First-principles data

crystal, space group, theory, result
TiGd3O, P-4m2, DFT (r2SCAN), density of states N(E) averaged over approximately E_F ± 0.4 eV 0.929 states/eV per atom; spin polarization near the Fermi level 4.83 %; largest single-site spin moment (m_max) 7.147 μ_B
PtRh2MgB, P4/mmm, r²SCAN+SOC, density of states N(E) averaged over approximately E_F ± 0.4 eV 0.604 states/eV per atom